Within DFT-r2SCAN, orthorhombic Bi$_3$Ca$_3$Rh (Cmcm, #63) is found to have a magnetic moment of 0.00 μB/formula unit. hexagonal Al$_3$CoY$_{10}$ (P6$_3$/mmc, #194) was studied in r²SCAN+rVV10 (remark: the magnetic order is undecided), where its total spin moment equals 1.21 μB per formula unit. monoclinic AgAlSTe (Cc, #9) was studied in r²SCAN+rVV10, where its total magnetization per formula unit equals 0.00 Bohr magnetons. cubic N$_4$ScTa$_3$ (Pm-3m, #221) was studied in DFT-r2SCAN, where its net magnetic moment equals 0.00 μB/formula unit. tetragonal AlGaMnTi (I4/mmm, #139) was studied in DFT-r2SCAN (remark: another spin order may be lower), where its total magnetization per formula unit equals 3.24 Bohr magnetons. orthorhombic Cd$_2$GeO$_4$ (Cmcm, #63) was studied in r²SCAN+rVV10, where its magnetic moment equals 0.00 μB per formula unit. Within DFT-HSE06, orthorhombic FGe$_3$O$_{31}$RhSn$_{12}$ (Fmm2, #42) is found to have a magnetic moment of 0.00 μB/formula unit. orthorhombic O$_7$Ru$_2$Ti (P2$_1$2$_1$2, #18) was studied in r²SCAN+rVV10, where its net moment equals 0.00 μB/formula unit. Within r²SCAN+rVV10, monoclinic MnO$_8$Tc$_2$ (C2/m, #12) is found to have a net magnetic moment of 0.00 μB per formula unit. Within DFT-PBEsol, rock-salt MnO (remark: not the ground state) is found to have a total spin moment of 4.74 μB per formula unit. Within DFT-PBEsol, Pt2Fe7 (P-31m) (remark: another spin order may be lower) is found to have a net magnetic moment of 19.42 μB per formula unit. cubic MnO$_6$Sr$_2$Ta (Fm-3m, #225) was studied in PBEsol+SOC (remark: another spin order may be lower), where its magnetic moment per formula unit equals 3.96 μB. cubic Co$_2$NTa$_4$ (Fd-3m, #227) was studied in DFT-r2SCAN, where its magnetic moment per formula unit equals 2.98 μB. Within DFT-PBE, cubic MgMn$_3$O$_{12}$V$_4$ (Im-3, #204) (remark: another spin order may be lower) is found to have a total spin moment of 18.98 μB/formula unit. Within GAM, Ba2PdNiSb2 (P-6m2) is found to have a magnetic moment per formula unit of 0.42 μB. orthorhombic CuLiNpO$_4$ (Imma, #74) was studied in DFT-r2SCAN, where its net magnetic moment equals 1.00 μB per formula unit. Within r²SCAN+U, monoclinic Cl$_6$Cu$_2$Ni (C2/m, #12) is found to have a total magnetic moment per formula unit of 0.00 μB. Ti3V3N (Fd-3m) was studied in DFT-r2SCAN, where its total magnetic moment equals 0.00 μB per formula unit. orthorhombic NbO$_4$V (Cmmm, #65) was studied in DFT-PBE (remark: other calculations of this phase find no net moment), where its total magnetization per formula unit equals 1.83 Bohr magnetons. Within DFT (LDA), Ba3Ti2Te6 (I4/mmm) (remark: another spin order may be lower) is found to have a total magnetic moment of 1.08 μB per formula unit. tetragonal MnSn (P4/mmm, #123) was studied in DFT-PBEsol (remark: other calculations of this phase find no net moment), where its total magnetic moment per formula unit equals 3.35 μB. Na2VO3 (Pnma) was studied in r²SCAN+U (remark: the magnetic order is undecided), where its total magnetic moment per formula unit equals 1.00 μB. monoclinic BrCl$_5$Ir$_2$ (Cm, #8) was studied in DFT-r2SCAN, where its total spin moment equals 0.00 μB/formula unit. tetragonal BaEu$_2$Ir$_4$Si$_{16}$ (I4/mmm, #139) was studied in PBE+U (remark: another spin order may be lower), where its magnetic moment equals 13.64 μB/formula unit.